Computed values

When YBiFe6(BO3)8 in P2 is calculated with r2SCAN+U, the elastic constant (C44) is 75.0 GPa, the elastic constant (C55) is 57.5 GPa, the elastic constant (C66) is 55.6 GPa, the elastic constant (C15) is -32.8 GPa, the elastic constant (C25) is -43.3 GPa and the elastic constant (C35) is 1.0 GPa.
When Ba2NiUO6 in Fm-3m is calculated with HSE06, on the structure from r2SCAN+U, of the electrons alone, at long wavelengths, the birefringence is 0.000 and the refractive index is 2.093.
When the Rb2CrF5 (100) surface in Pnma (top layer Rb (out of RbCr), then 2 F, F, Cr (out of RbCr), Rb2F4 and RbCr) is calculated with r2SCAN+U, the filled surface states above valence top is 0.65 eV and the tensile surface stress averaged over directions is 0.1 N/m.
We ran PBEsol+DMFT on WV3N4 in Pmm2 (using the WMo3N4 cell parameters) and found that its largest lasting moment of a d shell in the paramagnet is 0.137 μB, its largest instantaneous moment of a d shell is 1.728 μB and its mass enhancement of the quasiparticles is 1.261.